Simulation summary

When In4 S9 Sb2 in P2_1/m, No. 11 is calculated with r2SCAN meta-GGA, the unit cell volume (30 atoms) is 769.2 Å³.
When C1 K1 Np1 O5 in P6_3/mmc, No. 194 is calculated with r2SCAN meta-GGA, the unit cell volume is 226.9 Å³ and the number of formula units Z is 2.
When TiNi3SiGe in P-6m2 is calculated with rSCAN, the unit cell volume (6 atoms) is 74.55 Å³.
When Fe3 Ni3 Sb4 in P-4m2, No. 115 is calculated with r²SCAN+rVV10, the unit cell volume is 171.7 Å³ and the number of formula units Z is 1.
We ran r2SCAN meta-GGA on Be3 Nb1 in R-3m, No. 166 and found that its unit cell volume (hexagonal axes) is 378.4 Å³ and its number of atoms in the cell is 36.
When F4 Fe1 Zn1 in Cmmm, No. 65 is calculated with r²SCAN+U, the unit cell volume (Z = 2) is 142.6 Å³.
When Au1 La2 Ru1 in P2/m, No. 10 is calculated with r2SCAN meta-GGA, the unit cell volume (Z = 1) is 99.56 Å³.
When Al2 Ir2 Mn2 Ta1 Zr1 in P-4m2, No. 115 is calculated with r2SCAN meta-GGA, the unit cell volume (Z = 1) is 123.7 Å³.
We ran PET-OMat-S (machine-learned potential) on N7 Sc4 Y3 in C2/m, No. 12 and found that its unit cell volume (Z = 2) is 362.4 Å³.
We ran r²SCAN+rVV10 on Mo1 Ru1 V2 in Fm-3m, No. 225 and found that its unit cell volume is 218.4 Å³ and its number of atoms in the cell is 16.
When Ba2HgSb2 in Cmc21 is calculated with r2SCAN meta-GGA, the unit cell volume is 766.7 Å³ and the number of formula units Z is 4.
When La1 Na1 O7 Ta2 in P4/mmm, No. 123 is calculated with SevenNet-l3i5 (machine-learned potential), the unit cell volume is 168.6 Å³ and the number of atoms in the cell is 11.
We ran PET-OMat-S+D3(BJ) (machine-learned potential) on Rb1 Sb1 Sr1 in P4/nmm, No. 129 and found that its unit cell volume (6 atoms) is 265.5 Å³.
When Co1 Fe3 Ni3 in Cm, No. 8 is calculated with PET-OMat-S (machine-learned potential), the unit cell volume (14 atoms) is 156.6 Å³.
When Mo1 Ru6 W1 in P-6m2, No. 187 is calculated with PET-OMAD-S (machine-learned potential), the unit cell volume is 110.5 Å³ and the number of formula units Z is 1.
We ran r²SCAN+rVV10 on Ag2 Al1 B1 O4 in I-4, No. 82 and found that its unit cell volume (16 atoms) is 172.0 Å³.
When Bi2S2Te in Cm is calculated with r²SCAN+D3(BJ), the unit cell volume is 287.1 Å³ and the number of formula units Z is 2.
When Ag2BiCuTe4 in I-42m is calculated with r²SCAN+rVV10, the unit cell volume is 503.2 Å³ and the number of formula units Z is 2.
We ran MACE-MPA-0+D3(BJ) (machine-learned potential) on Ga1 In3 O6 in R3, No. 146 and found that its unit cell volume (hexagonal axes) is 363.4 Å³ and its number of formula units Z is 3.
We ran r2SCAN meta-GGA on Ca3 Lu4 O9 in R3, No. 146 and found that its unit cell volume (hexagonal axes, Z = 3) is 690.2 Å³.
When 2H-WSSe in P6_3mc, No. 186 is calculated with GFN1-xTB (tight binding), the unit cell volume is 106.6 Å³ and the number of formula units Z is 2.
We ran r2SCAN meta-GGA on Fe2 Mn1 Se4 in C2/m, No. 12 and found that its unit cell volume is 299.2 Å³ and its number of formula units Z is 2.
When Au6 Si3 Sr2 in P-62m, No. 189 is calculated with r2SCAN meta-GGA, the unit cell volume is 228.5 Å³, the number of formula units Z is 1 and the volume per atom is 20.77 Å³.
We ran HSE06 hybrid DFT on Cd4 S1 Se1 Te2 in Cm, No. 8 and found that its unit cell volume is 497.8 Å³ and its number of atoms in the cell is 16.
When Ir1 Pt2 W3 in P-6m2, No. 187 is calculated with r2SCAN meta-GGA, the unit cell volume (6 atoms) is 91.38 Å³.
We ran r2SCAN meta-GGA on Al1 In2 O6 Y1 in R3, No. 146 and found that its unit cell volume (hexagonal axes) is 361.4 Å³ and its number of atoms in the cell is 30.
When Ir1 O5 Sr3 in Pcca, No. 54 is calculated with r2SCAN meta-GGA, the unit cell volume (72 atoms) is 1063 Å³.
We ran r2SCAN meta-GGA on Sc3Al2C2O2N in R-3m and found that its unit cell volume (hexagonal axes, Z = 3) is 346.5 Å³ and its volume per atom is 11.55 Å³.
When Au2 K1 P1 in I-42d, No. 122 is calculated with MACE-MPA-0 (machine-learned potential) (remark: doubtful), the unit cell volume (Z = 4) is 505.8 Å³.
When Ge2 O6 Sn1 in C2, No. 5 is calculated with SevenNet-l3i5+D3(BJ) (machine-learned potential), the unit cell volume (18 atoms) is 264.4 Å³ and the volume per atom is 14.69 Å³.
We ran r2SCAN meta-GGA on Li8Tc6O25 in P1 and found that its unit cell volume (Z = 1) is 478.1 Å³.
We ran r2SCAN meta-GGA on Co2 Fe3 Pd1 in P-3m1, No. 164 and found that its unit cell volume (Z = 1) is 73.99 Å³.